DFT results

CuRh0.5Al0.5O2 [R-3m], random-alloy phase; r2SCAN meta-GGA; average aluminum–oxygen nearest-neighbour (NN) separation: 1.92 Å; average rhodium–oxygen nearest-neighbour (NN) separation: 2.04 Å
CuBSe1.5S0.5 [I-42d], random-alloy phase; r2SCAN meta-GGA; average copper–sulfur nearest-neighbour (NN) separation: 2.28 Å; average copper–selenium nearest-neighbour (NN) separation: 2.38 Å; average boron–sulfur nearest-neighbour (NN) separation: 1.96 Å; average boron–selenium nearest-neighbour (NN) separation: 2.08 Å
Fe0.5Ni1.5MnAl [I4/mmm], random alloy; r2SCAN meta-GGA; average iron–manganese nearest-neighbour (NN) separation: 2.51 Å; average iron–aluminum nearest-neighbour (NN) separation: 2.49 Å; average nickel–manganese nearest-neighbour (NN) separation: 2.50 Å; average nickel–aluminum nearest-neighbour (NN) separation: 2.50 Å
Cu2ZnSi0.25Ge0.75S4 [Pmn2_1], random-alloy phase; r2SCAN meta-GGA; average silicon–sulfur nearest-neighbour (NN) separation: 2.15 Å; average germanium–sulfur nearest-neighbour (NN) separation: 2.25 Å